When B20-type rhodium monogermanide is calculated with PET-OMat-S (machine-learned potential), the unit cell volume is 119.2 Å³ and the number of formula units Z is 4.

When barium iron tantalate (Ba2FeTaO6) (Fm-3m, No. 225) is calculated with PBEsol, the cell volume V is 526.3 Å³, the number of formula units Z is 4 and the volume per atom is 13.16 Å³.

We ran Hartree-Fock on RbK5P2 (P3m1) and found that its volume of the unit cell is 317.8 Å³, its number of formula units Z is 1 and its volume per atom is 39.72 Å³.

When Au7Ni (I4/mmm, No. 139) is calculated with HSE12s, the unit cell volume is 268.5 Å³ and the number of formula units Z is 2.

When barium hexafluoronickelate(IV) (BaNiF6) (R-3m, No. 166) is calculated with r2SCAN+rVV10, the unit cell volume (hexagonal axes) is 316.3 Å³, the number of atoms in the cell is 24 and the volume per atom is 13.18 Å³.

When MnBiNaO4 (P4/nmm, No. 129) is calculated with r2SCAN+U, the unit-cell volume (Z = 2) is 171.4 Å³.

When WRh2 (Cmcm) is calculated with LDA, the cell volume V is 166.0 Å³ and the number of atoms in the cell is 12.

We ran optB86b-vdW on α-trilithium nitride and found that its volume of the unit cell is 43.96 Å³, its number of formula units Z is 1 and its volume per atom is 10.99 Å³.

When Al2GaInSb4 (Cm, No. 8) is calculated with r²SCAN, the unit cell volume (16 atoms) is 490.4 Å³.

We ran r²SCAN on PuPaMgO6 (P-31c, No. 163) and found that its unit cell volume (Z = 2) is 241.0 Å³ and its volume per atom is 13.39 Å³.

When Cu3Rb2KAsP (R3m, No. 160) is calculated with HSE06, the volume of the conventional unit cell (hexagonal axes) is 642.4 Å³ and the number of atoms in the cell is 24.

When InPt4Sc3 (Pmma, No. 51) is calculated with r²SCAN, the unit cell volume (Z = 2) is 282.6 Å³.

We ran MACE-MPA-0 (machine-learned potential) on HfSrO2 (R3m, No. 160) and found that its cell volume (hexagonal axes) is 215.4 Å³, its number of atoms in the cell is 12 and its volume per atom is 17.95 Å³.

We ran r2SCAN+rVV10 on 3R-molybdenum(IV) selenide and found that its unit cell volume (hexagonal axes) is 186.7 Å³ and its number of formula units Z is 3.

When cesium calcium tribromide (CsCaBr3) (P4/mbm, No. 127) is calculated with r2SCAN+D4+SOC, the volume of the conventional unit cell (Z = 2) is 365.5 Å³.

We ran r²SCAN on GdRb2F5 (Pnma, No. 62) and found that its unit cell volume is 580.8 Å³ and its number of formula units Z is 4.

When Mg2CaSr3 (P4/mmm, No. 123) is calculated with r²SCAN, the volume of the unit cell is 247.6 Å³ and the number of formula units Z is 1.

When SnPd2Ba2 (Fdd2, No. 43) is calculated with r²SCAN, the conventional cell volume (Z = 8) is 1142 Å³ and the volume per atom is 28.56 Å³.

We ran r²SCAN on Sc3MgFe8 (R3m) and found that its unit cell volume (hexagonal axes, Z = 3) is 526.0 Å³.

When AuGeBi (P3m1, No. 156) is calculated with PET-OMat-S (machine-learned potential) (remark: doubtful: it relaxed to a cell whose proportions differ from the given one's by over 8%), the volume of the conventional unit cell (Z = 1) is 73.10 Å³.

We ran r²SCAN on OsAgO2Cl2 (Amm2, No. 38) and found that its volume of the unit cell is 215.6 Å³ and its number of atoms in the cell is 12.

When Heusler SnTiRu2 (Fm-3m, No. 225) is calculated with r²SCAN, the conventional cell volume is 244.3 Å³ and the number of atoms in the cell is 16.

When dithallium trioxide (Tl2O3) (Ia-3, No. 206) is calculated with optB88-vdW, the cell volume V (Z = 16) is 1235 Å³ and the volume per atom is 15.44 Å³.

When MgHfNi4 (F-43m) is calculated with BEEF-vdW, the cell volume V is 324.4 Å³ and the number of formula units Z is 4.

When zinc monoxide (ZnO) (R3m, No. 160) is calculated with r²SCAN, the unit cell volume (hexagonal axes, Z = 15) is 354.2 Å³.

When Al5TaTi2 (Pmmm, No. 47) is calculated with LDA, the unit-cell volume (8 atoms) is 122.4 Å³.

When CaZnZr2N4 (Cmcm) is calculated with r²SCAN, the conventional cell volume (32 atoms) is 408.6 Å³.

We ran rVV10 on Ti2ZrS3Se3 (P3m1, No. 156) and found that its unit cell volume is 200.5 Å³ and its number of atoms in the cell is 9.

When LiEuSb (P63/mmc) is calculated with r²SCAN, the conventional cell volume is 158.6 Å³ and the number of atoms in the cell is 6.

We ran OFR2 on SnAlPt8Ge6 (Pm, No. 6) and found that its volume of the unit cell is 264.2 Å³ and its number of formula units Z is 1.

We ran r²SCAN on chalcopyrite zinc silicon diarsenide and found that its unit cell volume is 343.4 Å³ and its number of atoms in the cell is 16.

When Bi5GaSi6O21 (C2) is calculated with B3LYP, the unit cell volume (Z = 2) is 889.0 Å³.